Ba1 F1 Fe1 O2 [P4/mmm] | r2SCAN | volume of the conventional unit cell: 65.95 Å³ | number of formula units Z: 1 | volume per atom: 13.19 Å³